We ran r2SCAN on Zn4MnOS4 (Cm) and found that its vibrational contribution to the entropy at 50 K is 30 J/(mol K), its vibrational contribution to the entropy at 100 K is 91 J/(mol K), its vibrational contribution to the entropy at 200 K is 202 J/(mol K), its vibrational contribution to the entropy at 298 K is 286 J/(mol K), its vibrational contribution to the entropy at 600 K is 449 J/(mol K) and its vibrational contribution to the entropy at 1000 K is 574 J/(mol K).

We ran r2SCAN on Ac2Fe2Ge2N (C2/m) and found that its convex hull distance ΔE_hull is 0.0 meV per atom, its cohesive energy of the solid is 4.83 eV per atom, its electronic density of states at the Fermi level N(E_F) is 0.24 per eV per atom, its band-structure Sommerfeld coefficient γ_band is 3.92 mJ/(mol K²), its theoretical density is 8.31 g/cm³ and its ΔE_f with SOC is -0.694 eV per atom.

When NaHg6F12 (R-3) is calculated with r2SCAN, the convex hull distance ΔE_hull is 37 meV per atom, the cohesive energy of the solid is 2.45 eV per atom, the electronic density of states at the Fermi level N(E_F) is 0.08 per eV per atom, the band-structure Sommerfeld coefficient γ_band is 3.4 mJ/(mol K²), the theoretical density is 8.22 g/cm³ and the ΔE_f with SOC is -1.670 eV per atom.

When CaYGe2 (Amm2) is calculated with r2SCAN, the convex hull distance ΔE_hull is 45 meV per atom, the cohesive energy of the solid is 4.31 eV per atom, the electronic density of states at the Fermi level N(E_F) is 0.54 per eV per atom, the band-structure Sommerfeld coefficient γ_band is 5.12 mJ/(mol K²) and the theoretical density is 4.86 g/cm³.

When Zr2FeRh (Fm-3m) is calculated with PBEsol+DMFT, the electronic specific-heat coefficient γ is 13.652 mJ/(mol K²).

When the (100) surface of GdFe2B2 (I4/mmm) (5.4 Å film) is calculated with PBEsol+DMFT, the electronic specific-heat coefficient γ is 38.375 mJ/(mol K²).

We ran PBEsol+DMFT on Fe7Ni3 (C2/m) (uniaxial strain ε = -1% along [001]) and found that its electronic specific-heat coefficient γ is 189.9 mJ/(mol K²).

We ran r2SCAN on ZrNi4Zn3 (Pmma) and found that its convex hull distance ΔE_hull is 51 meV per atom, its cohesive energy of the solid is 3.89 eV per atom, its electronic density of states at the Fermi level N(E_F) is 0.34 per eV per atom, its band-structure Sommerfeld coefficient γ_band is 6.48 mJ/(mol K²) and its theoretical density is 8.50 g/cm³.

We ran r2SCAN on TiNiC (P-62m) and found that its convex hull distance ΔE_hull is 233 meV per atom, its cohesive energy of the solid is 6.07 eV per atom, its electronic density of states at the Fermi level N(E_F) is 0.23 per eV per atom, its band-structure Sommerfeld coefficient γ_band is 1.59 mJ/(mol K²) and its theoretical density is 6.82 g/cm³.

When Sc3Ni2Al (P4/mmm) is calculated with r2SCAN, the convex hull distance ΔE_hull is 36 meV per atom, the cohesive energy of the solid is 4.63 eV per atom, the electronic density of states at the Fermi level N(E_F) is 0.61 per eV per atom, the band-structure Sommerfeld coefficient γ_band is 8.64 mJ/(mol K²) and the theoretical density is 4.57 g/cm³.

When the (110) surface of LiNbFeSn (F-43m) (6.5 Å film) is calculated with PBEsol+DMFT, the electronic specific-heat coefficient γ is 29.284 mJ/(mol K²).

We ran r2SCAN+rVV10 on melt-quenched amorphous Ti0.51Te0.49O2 (remark: a learned potential made the glass) and found that its vibrational entropy S_vib at 300 K is 2.48 k_B per atom and its ZPVE is 68.4 meV per atom.

When LaYPd4Sn2 (P-6m2) is calculated with r2SCAN, the convex hull distance ΔE_hull is 19 meV per atom, the cohesive energy of the solid is 4.76 eV per atom, the electronic density of states at the Fermi level N(E_F) is 0.52 per eV per atom, the band-structure Sommerfeld coefficient γ_band is 9.68 mJ/(mol K²), the theoretical density is 8.77 g/cm³ and the ΔE_f with SOC is -0.884 eV per atom.

We ran r2SCAN on La8Mg2In (C2/m) and found that its convex hull distance ΔE_hull is 35 meV per atom, its cohesive energy of the solid is 3.55 eV per atom, its electronic density of states at the Fermi level N(E_F) is 1.04 per eV per atom, its band-structure Sommerfeld coefficient γ_band is 27.0 mJ/(mol K²) and its theoretical density is 5.60 g/cm³.

We ran r2SCAN, harmonic on Na4Pd2O (P4/nmm) and found that its ratio of the frequencies just above and just below the lowest phonon gap in r2SCAN (1 for a gapless spectrum) is 1, its phonon zero-point energy computed with the r2SCAN functional is 32.8 meV per atom and its S_vib(298 K, r2SCAN) is 231.0 J/(mol K).

We ran r2SCAN+rVV10 on NbRhTe4 (Pmn21) and found that its convex hull distance ΔE_hull is 0.0 meV per atom, its cohesive energy of the solid is 4.29 eV per atom, its electronic density of states at the Fermi level N(E_F) is 0.14 per eV per atom, its band-structure Sommerfeld coefficient γ_band is 1.98 mJ/(mol K²), its theoretical density is 7.40 g/cm³ and its ΔE_f with SOC is -0.517 eV per atom.